DFT results

With MACE-MPA-0 (machine-learned potential), we obtain for Al$_4$CoRu$_2$ [R-3m] a heat of formation of -0.5 eV/atom.
Calculations on CaMg$_2$N$_4$W [Pmn2$_1$] with DFT (r2SCAN) yield a heat of formation of -1.1 eV/atom.